Dy2O2Te (space group I4/mmm) was studied in HSE06, where its undoped Seebeck coefficient (a, 900 K) equals 539 μV/K and its undoped Seebeck coefficient (c, 900 K) equals 1029 μV/K.
Na3 Np1 Te8 Y3 (space group R-3m) was studied in r²SCAN+rVV10, where its electrons per atom (filled shells, Te 5p) equals 4.7 and its band centre from the valence band top (filled shells, Te 5p) equals -1.66 eV.
Within r2SCAN, Cd2Ge3O8 (space group C2/m) is found to have an energy above hull of 0.0 meV/atom, a cohesive energy of 4.50 eV/atom and a density of 6.41 g/cm³.
Cu3 Si1 (space group Pmm2) was studied in r2SCAN, where its bulk modulus equals 159 GPa.
Ca1 Mg1 S8 Sc4 (space group R3m) was studied in HSE06, where its calculated band gap equals 3.2 eV.
C12H16Cl2N2O (space group P-1) was studied in r²SCAN+rVV10, where its energy above hull equals 188 meV/atom, its cohesive energy equals 4.62 eV/atom and its density equals 1.42 g/cm³.
Within r2SCAN, Mg2FeRuP2 (space group Ibam) is found to have an electrons per atom (filled shells, Fe 3d) of 7.1, a band centre from the Fermi level (filled shells, Fe 3d) of -2.39 eV, an electrons per atom (filled shells, Ru 4d) of 7.6, a band centre from the Fermi level (filled shells, Ru 4d) of -3.16 eV, an electrons per atom (filled shells, P 3p) of 4.1 and a band centre from the Fermi level (filled shells, P 3p) of -5.01 eV.
ScNi6Ga6 (space group Immm) was studied in r2SCAN, where its states at the Fermi level equals 0.54 per eV per atom.
La1 P2 Zr1 (space group R-3m) was studied in r2SCAN, where its colour CIELAB (L*) equals 67, its colour CIELAB (a*) equals -5, its colour CIELAB (b*) equals -1 and its colour CIELAB (C*) equals 5.
BaAgF4 (space group I4/mcm) was studied in r2SCAN, where its rms displacement along one axis at 0 K (Ag) equals 0.043 Å, its rms displacement along one axis at 0 K (Ba) equals 0.039 Å and its rms displacement along one axis at 0 K (F) equals 0.075 Å.
Within r²SCAN+D3(BJ), a (100) slab of Al1 Sb1 (space group P42/mnm) (d_slab = 11.2 Å) is found to have a surface ionization energy of 5.2 eV. As measured, Al1 Sb1 (phase not stated) has a surface ionisation energy of 5.22 eV (photothreshold).
AuGeAs (space group C2) was studied in r2SCAN, where its largest longitudinal e equals 0.32 C/m², its largest longitudinal d equals 3.7 pC/N, its largest shear d equals 9.9 pC/N, its size of hydrostatic d equals 0.7 pC/N, its largest longitudinal g equals 13.5 mV m/N and its largest thickness coupling k2 equals 0.2 %.
Within r²SCAN+rVV10 shifted to the HSE06 gap, KIF (space group I4/mmm) is found to have a refractive index at long wavelengths of 1.88, an electronic permittivity of 3.52, a refractive index at 589 nm of 1.96, a birefringence at long wavelengths of 0.614, a birefringence at 589 nm of 0.731 and an onset of direct absorption at 1 per μm of 2.60 eV.
Within r²SCAN+rVV10, Ba1 Br15 Cs2 O3 Ta6 (space group P-31c) is found to have a states at the Fermi level of 0.40 per eV per atom.
Within MS0, Cr1 Zn3 (space group I4/mmm) (ferromagnetic (110) sheets with alternating magnetization) is found to have a net moment of 0.0 μB/atom.
ZrSi (space group Pm-3m) was studied in LAK (remark: doubtful: it includes the strain energy of another functional's geometry), where its energy relative to the Cmcm structure equals 719.5 meV/atom.